Task: estimate the r²SCAN result for cesium gallium fluoride (Cs3GaF6) (#12).
Answer: cell volume 413.8 Å³, number of atoms in the cell 20 and volume per atom 20.69 Å³

Q: What does r²SCAN give for YTa2C3 (P-3m1)?
A: The unit cell volume (6 atoms) is 74.46 Å³.

Q: What does PBE give for MgZn3S2Se2 (#156)?
A: The unit cell volume is 180.7 Å³ and the number of formula units Z is 1.

Task: estimate the LDA result for ellisite (Tl3AsS3).
Answer: volume of the unit cell (hexagonal axes, Z = 3) 517.3 Å³

Q: What does PBE give for fluorite zirconium oxide?
A: The volume of the unit cell is 135.0 Å³ and the number of formula units Z is 4.

Task: estimate the r²SCAN+rVV10 result for TaSn2S2Se4 (C2/m).
Answer: volume of the unit cell (18 atoms) 440.9 Å³

Task: estimate the PBE result for WNi2Ir (I-4m2).
Answer: unit-cell volume (8 atoms) 104.1 Å³

Q: What does PBEsol give for Ba2H3I (P-3m1)?
A: The volume of the conventional unit cell is 134.5 Å³ and the number of atoms in the cell is 6.

Task: estimate the PBEsol result for TaVMo2 (C2/m).
Answer: volume of the unit cell 122.2 Å³, number of atoms in the cell 8 and volume per atom 15.28 Å³

Q: What does r²SCAN give for ScHfFe4 (R-3m)?
A: The volume of the conventional unit cell (hexagonal axes) is 522.0 Å³, the number of atoms in the cell is 36 and the volume per atom is 14.50 Å³.

Task: estimate the r²SCAN result for CuNi3O4 (Fmmm).
Answer: unit cell volume (32 atoms) 317.6 Å³

Q: What does SevenNet-0 (machine-learned potential) give for intermetallic LaMg3 (#225)?
A: The volume of the conventional unit cell (16 atoms) is 420.4 Å³.

Task: estimate the Stillinger-Weber (force field) result for Cd2HgS3 (P3m1).
Answer: volume of the conventional unit cell 299.2 Å³ and number of formula units Z 2

Q: What does PBEsol give for B2 cobalt aluminide (#221)?
A: The volume of the unit cell (2 atoms) is 22.49 Å³.

Task: estimate the r²SCAN+rVV10 result for BaAgZnAlTe4 (#82).
Answer: volume of the conventional unit cell 503.2 Å³ and number of formula units Z 2

Task: estimate the r²SCAN result for lead indium oxide (PbIn2O5) (#63).
Answer: unit-cell volume (Z = 4) 478.4 Å³ and volume per atom 14.95 Å³

Q: What does revTPSS give for LiAg2Cl3 (Fmmm)?
A: The cell volume is 481.0 Å³ and the number of atoms in the cell is 24.

Task: estimate the PBEsol result for Cs2PbGeCl6 (#225).
Answer: conventional cell volume (40 atoms) 1269 Å³

Q: What does revPBE+D3 give for Cd3HgSTe3 (#46)?
A: The cell volume V is 1017 Å³ and the number of formula units Z is 4.

Task: estimate the r²SCAN+U result for barium zinc molybdenum oxide (Ba3ZnMo2O9) (#5).
Answer: volume of the unit cell 405.6 Å³ and number of formula units Z 2

Task: estimate the MACE-MPA-0+D3(BJ) (machine-learned potential) result for GeTiO4 (P312).
Answer: cell volume (Z = 2) 245.6 Å³

Task: estimate the r²SCAN+rVV10 result for LuCoPO (#129).
Answer: unit cell volume 108.7 Å³, number of atoms in the cell 8 and volume per atom 13.59 Å³

Q: What does r²SCAN give for intermetallic TiCo2Al (#123)?
A: The volume of the unit cell is 48.46 Å³ and the number of formula units Z is 1.

Q: What does r²SCAN give for tetragonal BFO?
A: The conventional cell volume is 65.95 Å³, the number of atoms in the cell is 5 and the volume per atom is 13.19 Å³.

Q: What does EAM (force field) give for intermetallic TiAu2Al (#225)?
A: The cell volume V (16 atoms) is 285.9 Å³.

Q: What does PBEsol give for SbGa3NAs3 (#6)?
A: The unit cell volume is 164.6 Å³ and the number of formula units Z is 1.

Q: What does PET-OMat-S (machine-learned potential) give for ZrTi3B4 (Pmm2)?
A: The unit cell volume is 91.52 Å³, the number of formula units Z is 1 and the volume per atom is 11.44 Å³.

Q: What does r²SCAN+U give for Ba5Mo4O16(AsO4) (#2)?
A: The unit cell volume is 1000 Å³, the number of atoms in the cell is 60 and the volume per atom is 16.67 Å³.

Task: estimate the r²SCAN result for tungsten cobalt boride (WCo2B4) (#71).
Answer: volume of the unit cell (14 atoms) 113.7 Å³

Q: What does HSE06 give for lead hafnium sulfide (PbHfS3) (#161)?
A: The unit-cell volume (hexagonal axes) is 713.1 Å³ and the number of atoms in the cell is 30.

Q: What does SevenNet-0 (machine-learned potential) give for intermetallic CeCuPb (#194)?
A: The conventional cell volume (Z = 2) is 146.3 Å³.

Task: estimate the PBE result for Cd6SSe5 (#10).
Answer: unit cell volume 279.3 Å³ and number of atoms in the cell 12